Simulation summary

- ScAgO (P4/nmm, No. 129): MACE-MPA-0 (machine-learned potential) bulk modulus 53 GPa